Simulation summary

formula & space group & method & ΔE(VB1–VB2) [eV] \\
\hline
Sm2SnS5 & Pbam & r2SCAN meta-GGA & 0.00 \\